crystal  symmetry  theory  result
intermetallic Mg5PdAu4  P4/mmm  DFT (r2SCAN)  absorption cross section per unit volume of a small sphere in water from 400 to 700 nm 12 μm²/μm³; absorption cross section per unit volume of a small sphere in water from 700 to 1350 nm 2.0 μm²/μm³
CuAu(101) on Sc2Si2O7(111) (thortveitite structure)  -  r2SCAN+rVV10 with HSE06 band edges  Schottky barrier height for electrons 2.26 eV
rubidium thallium neptunium oxide Rb2Tl3NpO6  C2/m  DFT (r2SCAN)  average Bader charge of Rb 0.84 e; average Bader charge of Tl 0.68 e; average Bader charge of Np 2.86 e; average Bader charge of O -1.10 e
Ba4Nb14O23  Cmmm  DFT (r2SCAN)  density of states at the Fermi level 0.24 per eV per atom